Computed values

Formula	Space group	Case	Theory	Remark	Lowest optical phonon at the zone centre (negative if imaginary) [cm⁻¹]
cubic Au3Cu	Pm-3m	+1.2% shear, axes [110] and [001]	EAM (force field)	-	82.46
tetragonal ZrTaFe2	P4/mmm	-	DFT-HSE06	doubtful	-59.11
TiV2Sb	Ama2	-	DFT-PBEsol	-	94.00
Ba2IrO4	I4/mmm	+0.5% biaxial strain in the (110) plane	PET-MAD-S 1.6 (machine-learned potential)	-	96.01